DFT-r2SCAN predicts that PtRu (P4/nmm, no. 129) has an atomic volume of 14 A^3/atom.

DFT-r2SCAN gives the (11-23) facet of Cu<sub>3</sub>Te<sub>3</sub>Y (R-3, no. 148) an E<sub>surf</sub> of 0.2 J/m2.

DFT-r2SCAN gives C<sub>2</sub>Cr<sub>3</sub>MoNb (Cm, no. 8) (uniaxial strain ε = +2% along [001]) a total energy per atom referenced to zero strain of 2.502 meV/atom and a stress along the uniaxial loading direction (positive for tension) of 3.932 GPa.

r²SCAN+D4 gives Br<sub>2</sub>ClK<sub>3</sub> (P-3m1, no. 164) (pressure: 0.5 GPa) (remark: without LO-TO splitting) a highest optical phonon frequency at Γ of 177 cm-1.